{"compound": "shandite-type Ni₃Sn₂S₂", "system": "under uniaxial strain of -2.4% in the [0001] direction", "method": "LDA+SOC", "density of states within about 0.2 eV of the Fermi energy [states/eV per atom]": 0.466}